[r2SCAN+rVV10] monoclinic potassium chloride KCl2 (C2/m): mean electron effective mass = 2.20 m_e